Calculations on Co2NiRuAl4 (Pmm2) with PBEsol yield a volume of the conventional unit cell (8 atoms) of 95.19 Å³ and a volume per atom of 11.90 Å³.

With PET-MAD-S 1.6 (machine-learned potential), we obtain for Mg3CuZn2CdSi2 (Amm2) a unit cell volume (Z = 2) of 307.2 Å³.

With rev-vdW-DF2, we obtain for CdHg2ZnTe4 (I-4) a unit cell volume of 557.1 Å³ and a number of formula units Z of 2.

Calculations on NbGe (P2_12_12_1) with r2SCAN yield a cell volume (Z = 8) of 270.4 Å³.

Calculations on Pd4Zn3Al (I4/mmm) with PBEsol yield a volume of the conventional unit cell of 220.7 Å³ and a number of atoms in the cell of 16.

Calculations on AgNaCu2Se2 (P-3m1) with PBEsol yield a cell volume of 109.8 Å³ and a number of atoms in the cell of 6.

Calculations on NiAg2Cu4 (Cm) with r2SCAN yield a unit cell volume (14 atoms) of 181.4 Å³.

With OFR2, we obtain for LiMgPdSn (F-43m) a unit cell volume (Z = 4) of 264.8 Å³.